Computed values

When Ge2C3 [R3m, no. 160] is calculated with LDA, the unit cell volume (hexagonal axes, Z = 6) is 320.3 Å³. We ran MACE-MPA-0 (machine-learned potential) on ideal beta-cristobalite germania and found that its unit cell volume is 512.8 Å³ and its number of atoms in the cell is 24. We ran r2SCAN+rVV10 on LiBeP [P4/nmm, no. 129] and found that its unit cell volume (Z = 2) is 77.76 Å³. When Al7P2N3Sb2 [Cm] is calculated with PET-MAD-S 1.6 (machine-learned potential), the unit cell volume is 474.6 Å³ and the number of atoms in the cell is 28.